According to HSE06 + SOC, the interface of Cd0.6875Mg0.3125Se0.9375Te0.0625 with HgxCd1−xSe (x = 0.4375) (substrate: MgSe0.6875Te0.3125(110)) has an electron barrier from the first layer into the second of -0.839 eV, a hole barrier from the first layer into the second of -0.376 eV, a calculated first layer's gap of 1.825 eV and a calculated second layer's gap of 0.610 eV. According to HSE06 + SOC, the interface of Hg0.5625Cd0.3125Mg0.125Te with CdSe1−xTex (x = 0.8125) (substrate: CdTe(001)) has an electron barrier from the first layer into the second of 0.394 eV, a hole barrier from the first layer into the second of 0.228 eV, a calculated first layer's gap of 0.506 eV and a calculated second layer's gap of 1.128 eV. According to HSE06 + SOC, the interface of HgxMg1−xSe (x = 0.6875) with CdSe (substrate: GaSb(001)) has an electron barrier from the first layer into the second of 0.479 eV, a hole barrier from the first layer into the second of 0.202 eV, a calculated first layer's gap of 0.707 eV and a calculated second layer's gap of 1.388 eV. At the HSE06 + SOC level, the interface of GaAs with AlxGa1−xAs (x = 0.5625) (substrate: GaAs(110)) shows an electron barrier from the first layer into the second of 0.317 eV, a hole barrier from the first layer into the second of 0.321 eV, a calculated first layer's gap of 1.304 eV and a calculated second layer's gap of 1.943 eV. According to HSE06 + SOC, the interface of InxGa1−xAs (x = 0.125) with AlP (substrate: GaAs0.3125P0.6875(110)) has an electron barrier from the first layer into the second of -0.305 eV, a hole barrier from the first layer into the second of 1.35 eV, a calculated first layer's gap of 1.17 eV and a calculated second layer's gap of 2.21 eV. At the HSE06 + SOC level, the interface of MgS1−xSex (x = 0.5) with Zn0.9375Cd0.0625S0.125Se0.875 (substrate: ZnSe(001)) shows an electron barrier from the first layer into the second of -0.520 eV, a hole barrier from the first layer into the second of -0.983 eV, a calculated first layer's gap of 3.801 eV and a calculated second layer's gap of 2.298 eV. At the HSE06 + SOC level, In0.25Ga0.75As0.75Sb0.25/In0.125Ga0.875As0.6875Sb0.3125 on InP(001) shows an electron barrier from the first layer into the second of 0.0950 eV, a hole barrier from the first layer into the second of -0.0374 eV, a calculated first layer's gap of 0.534 eV and a calculated second layer's gap of 0.592 eV. According to HSE06 + SOC, the interface of Al0.0625Ga0.9375As0.5625Sb0.4375 with GaAs1−xSbx (x = 0.5) (substrate: InP(001)) has an electron barrier from the first layer into the second of 0.0154 eV, a hole barrier from the first layer into the second of -0.0384 eV, a calculated first layer's gap of 0.764 eV and a calculated second layer's gap of 0.741 eV.